Simulation summary

With HSE06, we obtain for MnFe2F8 (I-42m) (remark: not the ground state) a volume of the unit cell of 256.6 Å³ and a number of atoms in the cell of 22.
With BEEF-vdW, we obtain for HfNb$_2$N$_3$ (P-6m2, #187) a unit cell volume (12 atoms) of 132.9 Å³.
With r2SCAN+U+rVV10, we obtain for Cs$_2$Mn$_3$I$_8$ (C2/m, #12) a unit cell volume of 1122 Å³ and a number of formula units Z of 2.
With MS0, we obtain for BaZnOTe (P6$_3$mc, #186) a unit cell volume of 207.3 Å³, a number of atoms in the cell of 8 and a volume per atom of 25.91 Å³.
Calculations on LuOBr (P4/nmm) with optB86b-vdW yield a unit cell volume of 117.7 Å³, a number of atoms in the cell of 6 and a volume per atom of 19.62 Å³.
With LDA, we obtain for Na3InCl6 (R3) a cell volume V (hexagonal axes) of 700.3 Å³ and a number of formula units Z of 3.
Calculations on Co3S4 (Fd-3m) with RPBE yield a cell volume of 835.4 Å³ and a number of formula units Z of 8.
Calculations on tetragonal β-bismuth trioxide with r²SCAN yield a unit cell volume of 346.9 Å³, a number of atoms in the cell of 20 and a volume per atom of 17.34 Å³.
With PET-OMat-S (machine-learned potential), we obtain for Li$_2$IBr (P4/mmm, #123) a cell volume V of 97.11 Å³, a number of formula units Z of 1 and a volume per atom of 24.28 Å³.
With r²SCAN, we obtain for LiNdSeS (R3m, #160) a unit cell volume (hexagonal axes, Z = 3) of 282.8 Å³.
Calculations on YInS3 (Pnma) with r²SCAN yield a conventional cell volume of 420.8 Å³, a number of atoms in the cell of 20 and a volume per atom of 21.04 Å³.
With r2SCAN+rVV10, we obtain for Ba$_2$NiN$_2$ (I4/mmm, #139) a conventional cell volume of 211.4 Å³ and a number of atoms in the cell of 10.